Computed values

| formula | symmetry | method | per-atom electron population of the occupied Sn(5s) states | Sn 5s-band center vs. E_F (occupied states) [eV] | per-atom electron population of the occupied Sn(5p) states | Sn 5p-band center vs. E_F (occupied states) [eV] |
|---|---|---|---|---|---|---|
| SnGaCu₆ | #187 | DFT (r2SCAN) | 1.5 | -8.28 | 3.3 | -4.18 |